Computed values

Calculations on RuCo3 [P-6m2] with PBEsol+DMFT yield an electronic heat capacity coefficient γ of 47.68 mJ/(mol K²). With DFT-r2SCAN, we obtain for FeCo₃ [Fm-3m] an isochoric heat capacity (50 K) of 12.4 J/(mol K), an isochoric heat capacity (100 K) of 49.2 J/(mol K), an isochoric heat capacity (200 K) of 82.0 J/(mol K), an isochoric heat capacity (298 K) of 91.2 J/(mol K), an isochoric heat capacity (600 K) of 97.6 J/(mol K) and an isochoric heat capacity (1000 K) of 98.8 J/(mol K). With PBEsol+DMFT, we obtain for CuAgB₂Se₄ [P-1] an electronic heat capacity coefficient γ of 3.104 mJ/(mol K²). Calculations on NiInF6 [P-1] with r2SCAN+U yield an isochoric heat capacity (50 K) of 29.6 J/(mol K), an isochoric heat capacity (100 K) of 77.6 J/(mol K), an isochoric heat capacity (200 K) of 137.6 J/(mol K), an isochoric heat capacity (298 K) of 164.8 J/(mol K), an isochoric heat capacity (600 K) of 189.6 J/(mol K) and an isochoric heat capacity (1000 K) of 196.0 J/(mol K). Calculations on NiPt₃ [P4/nmm] with PBEsol+DMFT yield an electronic heat capacity coefficient γ of 22.264 mJ/(mol K²). With DFT-r2SCAN, we obtain for ZrIr₃B₄ [P6₃/m] an isochoric heat capacity (50 K) of 32.0 J/(mol K), an isochoric heat capacity (100 K) of 76.8 J/(mol K), an isochoric heat capacity (200 K) of 128.8 J/(mol K), an isochoric heat capacity (298 K) of 157.6 J/(mol K), an isochoric heat capacity (600 K) of 186.4 J/(mol K) and an isochoric heat capacity (1000 K) of 194.4 J/(mol K). With PBEsol+DMFT, we obtain for ordered Hf₀.₅Zr₀.₅TiCN [C2/m] an electronic heat capacity coefficient γ of 3.712 mJ/(mol K²). Calculations on Ti₃Co₂Zn [P4/mmm] with PBEsol+DMFT yield an electronic heat capacity coefficient γ of 21.420 mJ/(mol K²). With PBEsol+DMFT, we obtain for NbVAu₂ [P4/mmm] (-0.75% biaxial strain in the (110) plane) an electronic heat capacity coefficient γ of 18.196 mJ/(mol K²). Calculations on Mn₂TiAl [P4/mmm] with DFT-r2SCAN yield an energy above hull of 17 meV/atom, a cohesive energy of 3.97 eV/atom, a states at Fermi level of 0.39 per eV per atom, an unenhanced Sommerfeld coefficient of 3.68 mJ/(mol K²) and a density of 5.20 g/cm³. With DFT-r2SCAN, we obtain for Lu₂(SO₄)₃ [R-3c] an isochoric heat capacity (50 K) of 80 J/(mol K), an isochoric heat capacity (100 K) of 146 J/(mol K), an isochoric heat capacity (200 K) of 223 J/(mol K), an isochoric heat capacity (298 K) of 275 J/(mol K), an isochoric heat capacity (600 K) of 360 J/(mol K) and an isochoric heat capacity (1000 K) of 398 J/(mol K). Calculations on ScCuAg [I4mm] with DFT-r2SCAN yield an energy above hull of 30 meV/atom, a cohesive energy of 3.84 eV/atom, a states at Fermi level of 0.37 per eV per atom, an unenhanced Sommerfeld coefficient of 2.61 mJ/(mol K²) and a density of 7.16 g/cm³. With DFT-r2SCAN, we obtain for Sr3ScRhO6 [R-3c] an isochoric heat capacity (50 K) of 33 J/(mol K), an isochoric heat capacity (100 K) of 99 J/(mol K), an isochoric heat capacity (200 K) of 184 J/(mol K), an isochoric heat capacity (298 K) of 223 J/(mol K), an isochoric heat capacity (600 K) of 260 J/(mol K) and an isochoric heat capacity (1000 K) of 268 J/(mol K). With DFT-r2SCAN, we obtain for MnRhPdGe [I-4m2] an energy above hull of 95 meV/atom, a cohesive energy of 4.62 eV/atom, a states at Fermi level of 0.37 per eV per atom, an unenhanced Sommerfeld coefficient of 3.52 mJ/(mol K²) and a density of 9.81 g/cm³. Calculations on BaPt₃In₄ [P4/mmm] with DFT-r2SCAN yield an energy above hull of 21 meV/atom, a cohesive energy of 4.30 eV/atom, a states at Fermi level of 0.48 per eV per atom, an unenhanced Sommerfeld coefficient of 9.04 mJ/(mol K²), a density of 10.48 g/cm³ and a formation energy with spin-orbit coupling of -0.693 eV/atom. With DFT-r2SCAN, we obtain for Co₂Ni₅Pt₂ [C2/m] an energy above hull of 33 meV/atom, a cohesive energy of 4.96 eV/atom, a states at Fermi level of 0.94 per eV per atom, an unenhanced Sommerfeld coefficient of 19.98 mJ/(mol K²), a density of 12.53 g/cm³ and a formation energy with spin-orbit coupling of -0.056 eV/atom. With r2SCAN, harmonic, at constant volume, we obtain for Y₂ZnAl₃ [R-3m] a harmonic heat capacity at 298 K by r2SCAN of 138.6 J/(mol K). Calculations on BiFe₂PaO₈ [I-4m2] with r2SCAN+U yield an energy above hull of 158 meV/atom, a states at Fermi level of 0.07 per eV per atom, an unenhanced Sommerfeld coefficient of 1.9 mJ/(mol K²), a density of 7.12 g/cm³ and a formation energy with spin-orbit coupling of -1.991 eV/atom. Calculations on Cs₂Ce₂YS₆ [C2/m] with r2SCAN+rVV10 yield an energy above hull of 16 meV/atom, a cohesive energy of 5.13 eV/atom, a states at Fermi level of 0.95 per eV per atom, an unenhanced Sommerfeld coefficient of 24.6 mJ/(mol K²) and a density of 3.87 g/cm³. In the lab, HgSe (F-43m) shows a cohesive energy of 344 kJ/mol (heats of formation). In the lab, HgSe (tiemannite, F-43m) shows a density of 8.266 g/cm³. In the lab, HgSe (α, F-43m) shows a formation enthalpy of -57.011 kJ/mol (298 K). With r2SCAN+rVV10, we obtain for wurtzite mercury(II) selenide (HgSe) [P6₃mc] an energy above hull of 29 meV/atom, a cohesive energy of 1.95 eV/atom, a states at Fermi level of 0.007 per eV per atom, an unenhanced Sommerfeld coefficient of 0.032 mJ/(mol K²), a density of 8.00 g/cm³ and a formation energy with spin-orbit coupling of -0.237 eV/atom. With DFT-r2SCAN, we obtain for BaPt₂As₂ [C2/m] an energy above hull of 59 meV/atom, a cohesive energy of 4.68 eV/atom, a states at Fermi level of 0.06 per eV per atom, an unenhanced Sommerfeld coefficient of 0.70 mJ/(mol K²), a density of 9.29 g/cm³ and a formation energy with spin-orbit coupling of -0.826 eV/atom. Calculations on ordered In₀.₅Al₀.₅P [P-4m2] with DFT-r2SCAN yield a volume at 300 K of 23.11 Å³/atom, a density at 300 K of 3.66 g/cm³, a static bulk modulus of 79 GPa, a bulk modulus at 0 K of 78 GPa, a bulk modulus at 300 K of 77 GPa and a heat capacity at constant pressure at 300 K of 43.4 J/(mol K). With PBEsol+DMFT, we obtain for C14 Be₂V an electronic heat capacity coefficient γ of 6.549 mJ/(mol K²). Calculations on Hf₂TiIrAu₂Al₃ [Amm2] with DFT-r2SCAN yield an energy above hull of 11 meV/atom, a cohesive energy of 5.45 eV/atom, a states at Fermi level of 0.49 per eV per atom, an unenhanced Sommerfeld coefficient of 10.26 mJ/(mol K²), a density of 11.42 g/cm³ and a formation energy with spin-orbit coupling of -0.800 eV/atom.